DFT results

Within r2SCAN+rVV10 and r2SCAN, tetragonal Ag3 Ga3 Se8 Si1 in P-4 is found to have a largest longitudinal piezoelectric stress constant of 0.22 C/m2, a maximum longitudinal piezoelectric coefficient d33* of 5.5 pC/N, a max. shear d coefficient of 12.5 pC/N, a hydrostatic piezoelectric strain coefficient (magnitude) of 0.0 pC/N, a maximum longitudinal piezoelectric voltage coefficient of 62.8 mV m/N and a largest squared electromechanical coupling coefficient for thickness vibration of 0.7 %.